Computed values

cubic sodium thioarsenate (Na3AsS4) (space group I-43m, cubic) | r²SCAN | total magnetic moment: 0.00 μB per formula unit
hexagonal Co4BaO7 (space group P63/m, hexagonal) | PBEsol (remark: not the ground state) | total magnetic moment: 5.12 μB per formula unit
cubic Ti2MnO4 | PBEsol (remark: another spin order may be lower) | total magnetic moment: 3.68 μB per formula unit
orthorhombic AlYTe3 (space group Ama2, orthorhombic) | r²SCAN+rVV10 | total magnetic moment: 0.00 μB per formula unit
alpha-nickel monosulfide | MS2 (remark: in its own antiferromagnetic order) | total magnetic moment: 0.00 μB per formula unit
rhombohedral FeTiCl6 (space group R3, rhombohedral) | rev-vdW-DF2 (remark: another spin order may be lower) | total magnetic moment: 4.0 μB per formula unit
orthorhombic PtCo (space group Pmma, orthorhombic) | HSEsol (remark: not the ground state) | total magnetic moment: 0.00 μB per formula unit
cubic PdAgCsCl6 (space group F-43m, cubic) | HSEsol | total magnetic moment: 0.00 μB per formula unit
monoclinic ThK2O3 (space group C2/c, monoclinic) | r²SCAN+rVV10 | total magnetic moment: 0.00 μB per formula unit
rhombohedral Ru4BiY3O14 (space group R-3m, rhombohedral) | r²SCAN | total magnetic moment: 0.00 μB per formula unit
rhombohedral Mo2FeNiSr2Ba2O12 (space group R-3m, rhombohedral) | r²SCAN | total magnetic moment: 2.0 μB per formula unit
triclinic SbNH3Cl7 (space group P1, triclinic) | r²SCAN | total magnetic moment: 0.00 μB per formula unit